formula; symmetry; theory; result
orthorhombic BaSrAu4Al2Sn2; Imma; r2SCAN; "volume of the conventional unit cell 950.2 Å³; number of formula units Z 4; volume per atom 23.76 Å³"
monoclinic Cs2KInF4; Cm; PET-MAD-S 1.6+D3(BJ) (machine-learned potential); "volume of the conventional unit cell 387.9 Å³; number of formula units Z 2"
Ca3PdAl3Ge2; P-62m; MACE-MPA-0 (machine-learned potential); volume of the conventional unit cell (Z = 1) 187.1 Å³
orthorhombic InGaTe2; I222; PBE+rVV10L; "volume of the conventional unit cell 476.7 Å³; number of formula units Z 4; volume per atom 29.80 Å³"
trigonal CoPtW2P4; P-3m1; rev-vdW-DF2; "volume of the conventional unit cell 113.2 Å³; number of atoms in the cell 8"
orthorhombic Y2Sc3Pd4Si6; Immm; r2SCAN; "volume of the conventional unit cell 528.0 Å³; number of atoms in the cell 30"
monoclinic CSi2; P2/m; r2SCAN; volume of the conventional unit cell (12 atoms) 154.9 Å³
fluorite-type tin dioxide; -; PET-OMat-S (machine-learned potential); "volume of the conventional unit cell 136.5 Å³; number of formula units Z 4"
tetragonal Sr2TiNbO6; I4/m; optPBE-vdW; "volume of the conventional unit cell 256.8 Å³; number of atoms in the cell 20"
orthorhombic In5Al2P5As2; Imm2; r2SCAN; volume of the conventional unit cell (Z = 2) 694.4 Å³
TlInS2-II; R-3m; r2SCAN+rVV10; "volume of the conventional unit cell (hexagonal axes) 286.0 Å³; number of formula units Z 3"
orthorhombic strontium hexafluorogermanate (SrGeF6); Immm; r2SCAN; "volume of the conventional unit cell (16 atoms) 298.4 Å³; volume per atom 18.65 Å³"
orthorhombic RePC; Pmm2; PBE; "volume of the conventional unit cell 76.82 Å³; number of formula units Z 2; volume per atom 12.80 Å³"
tetragonal CaCuN; P4/mmm; r2SCAN+rVV10; "volume of the conventional unit cell 45.39 Å³; number of formula units Z 1; volume per atom 15.13 Å³"
monoclinic Ir5Au; P2/m; OFR2; "volume of the conventional unit cell 87.71 Å³; number of atoms in the cell 6"
tetragonal Ba2HfO4; I4/mmm; r2SCAN+rVV10; "volume of the conventional unit cell 231.4 Å³; number of atoms in the cell 14"